First-principles data

r²SCAN predicts that La3Au5Si2 [Pm] has a unit-cell volume of 1157 Å³, a number of atoms in the cell of 50 and a volume per atom of 23.14 Å³.
BEEF-vdW predicts that NaIn3As2S2 [P-4m2] has a conventional cell volume (Z = 1) of 233.0 Å³.
HSE06+D3 gives Cd2Al2Se5 [P-3m1] a volume of the conventional unit cell of 221.3 Å³ and a number of atoms in the cell of 9.
vdW-DF3-opt2 gives Si39P2Se40S39 [P1] a volume of the conventional unit cell of 2933 Å³, a number of formula units Z of 1 and a volume per atom of 24.44 Å³.
HSE06 gives ordered PbCdS1.5Te0.5 [Cm] a cell volume V of 420.7 Å³ and a number of atoms in the cell of 16.
r²SCAN predicts that SmNi4Sn2 [I4/mcm] has a unit cell volume of 461.3 Å³, a number of formula units Z of 4 and a volume per atom of 16.47 Å³.
r²SCAN gives antiperovskite La3AlC a conventional cell volume of 142.3 Å³, a number of formula units Z of 1 and a volume per atom of 28.45 Å³.
r²SCAN predicts that ZrTe2 [P21/m] has a unit cell volume (6 atoms) of 178.5 Å³.
PBE gives Y2Cu5As5 [I4/mmm] a cell volume V of 410.6 Å³ and a number of atoms in the cell of 24.
PBEsol gives La2YO3 [P-3m1] a cell volume (Z = 1) of 92.73 Å³.
MACE-MPA-0 (machine-learned potential) predicts that Sr3SnTi2O9 [P4/mmm] has a unit-cell volume (15 atoms) of 191.8 Å³ and a volume per atom of 12.78 Å³.
r²SCAN gives Y6SiP2S3 [C2/m] a conventional cell volume of 540.5 Å³, a number of formula units Z of 2 and a volume per atom of 22.52 Å³.
HSE06 gives Ti2HfIr2CoAl2 [P-4m2] a unit-cell volume of 117.9 Å³ and a number of atoms in the cell of 8.
r²SCAN gives Ho2Rh3In [R-3m] a cell volume V (hexagonal axes, Z = 3) of 339.1 Å³.
HSE06 predicts that MoNi [Pmma] has a unit cell volume (4 atoms) of 50.89 Å³.
r2SCAN+rVV10 gives layered caesium antimony iodide a volume of the conventional unit cell (14 atoms) of 632.0 Å³.
r²SCAN gives Ti2CN [Fd-3m] a unit-cell volume (64 atoms) of 627.2 Å³ and a volume per atom of 9.800 Å³.
PBEsol predicts that La2PtNi [Pmc21] has a volume of the conventional unit cell of 184.8 Å³ and a number of atoms in the cell of 8.
r2SCAN+U gives Na3CoF6 [P21/c] a conventional cell volume (20 atoms) of 242.8 Å³.
PBEsol gives Ru2AlNi [Pmm2] a volume of the conventional unit cell of 51.17 Å³, a number of atoms in the cell of 4 and a volume per atom of 12.79 Å³.
r²SCAN predicts that Sc4ZrN5 [Immm] has a cell volume V (Z = 2) of 229.8 Å³ and a volume per atom of 11.49 Å³.
PET-OMat-S (machine-learned potential) gives GaAl6Sb7 [R3m] a volume of the conventional unit cell (hexagonal axes) of 1268 Å³ and a number of atoms in the cell of 42.
PET-OMAD-S (machine-learned potential) gives Ag2PdSn [Pmmn] a cell volume (Z = 2) of 137.0 Å³ and a volume per atom of 17.13 Å³.
r2SCAN+D4 gives La3PtBi2Sb [R3m] a conventional cell volume (hexagonal axes) of 670.1 Å³ and a number of formula units Z of 3.